Simulation summary

HSE06 + SOC gives holes in LaBi5O9 [Cm] a Seebeck coefficient at 600 K (doping 1e+18 per cm³) of 721 μV/K, a Seebeck coefficient at 600 K (doping 1e+19 per cm³) of 522 μV/K, a Seebeck coefficient at 600 K (doping 1e+20 per cm³) of 322 μV/K and a Seebeck coefficient at 600 K (doping 1e+21 per cm³) of 108 μV/K. r2SCAN + SOC predicts that electrons in Bi3InO6 [R-3] has a Seebeck coefficient at 600 K (doping 1e+18 per cm³) of -703 μV/K, a Seebeck coefficient at 600 K (doping 1e+19 per cm³) of -505 μV/K, a Seebeck coefficient at 600 K (doping 1e+20 per cm³) of -309 μV/K and a Seebeck coefficient at 600 K (doping 1e+21 per cm³) of -136 μV/K. r2SCAN + SOC predicts that electrons in Ag2In2Te3Se [C2] (remark: The undoped crystal's own electrons and holes change the coefficient by 10 μV/K or more up to 10¹⁸ per cm³ at 900 K, and the second set's often at heavier doping and lower temperature too. Those values hang on the gap, and on giving electrons and holes the same relaxation time. r2SCAN usually makes a gap too narrow. HSE06 gives these bands a gap of 0.79 eV) has a Seebeck coefficient at 600 K (doping 1e+18 per cm³) of -243 μV/K and a Seebeck coefficient at 600 K (doping 1e+19 per cm³) of -103 μV/K.